First-principles data

formula & space group & functional & result & measured \\
\hline
Li2 Mg3 O6 Ti1 & #12 & DFT-r2SCAN & E_hull 21 meV atom⁻¹; cohesive energy 5.40 eV per atom; density 3.57 g/cm³ & - \\
orthorhombic indium orthovanadate & - & DFT-r2SCAN & E_hull 0.0 meV atom⁻¹; cohesive energy 5.35 eV per atom; density 4.69 g/cm³ & InVO4 (phase not stated): density 4.61 g/cm³ (crystalline phase) \\
Ag5ClF4 & I4/m & DFT-r2SCAN & E_hull 7 meV atom⁻¹; cohesive energy 2.97 eV per atom; density 6.79 g/cm³ & - \\
ordered PbSe0.25S0.75 & #166 & r²SCAN+rVV10 & E_hull 4 meV atom⁻¹; cohesive energy 3.71 eV per atom; density 7.75 g/cm³; ΔHf (incl. SOC) -0.551 eV per atom & - \\
Ag2 Au1 Ba6 & #14 & DFT-r2SCAN & E_hull 20 meV atom⁻¹; cohesive energy 2.67 eV per atom; density 4.88 g/cm³; ΔHf (incl. SOC) -0.291 eV per atom & - \\
ZnBe3Te4 & P-43m & DFT-r2SCAN & E_hull 17 meV atom⁻¹; cohesive energy 3.22 eV per atom; density 5.19 g/cm³; ΔHf (incl. SOC) -0.463 eV per atom & - \\
Sr2InSbO6 & C2/m & DFT-r2SCAN & E_hull 0.0 meV atom⁻¹; cohesive energy 4.98 eV per atom; density 6.30 g/cm³; ΔHf (incl. SOC) -2.414 eV per atom & Sr2InSbO6 (cubic, Fm-3m): density 6.34 g/cm³ \\
Ba2 Po2 S2 Si1 & #11 & r²SCAN+rVV10 & E_hull 0.0 meV atom⁻¹; cohesive energy 4.40 eV per atom; density 5.75 g/cm³; ΔHf (incl. SOC) -1.449 eV per atom & - \\
O6 Pb1 Ti1 W1 & #163 & DFT-r2SCAN & E_hull 32 meV atom⁻¹; cohesive energy 6.08 eV per atom; density 7.17 g/cm³; ΔHf (incl. SOC) -2.420 eV per atom & - \\
F6 Li1 V1 Zn1 & #150 & r²SCAN+U & E_hull 0.0 meV atom⁻¹; density 4.10 g/cm³ & - \\
Ir1 P1 Te1 & #198 & DFT-r2SCAN & E_hull 7 meV atom⁻¹; cohesive energy 4.84 eV per atom; density 10.45 g/cm³; ΔHf (incl. SOC) -0.563 eV per atom & - \\
NiMn3Cr2(PO4)6 & P1 & r²SCAN+U & E_hull 86 meV atom⁻¹; density 3.59 g/cm³ & - \\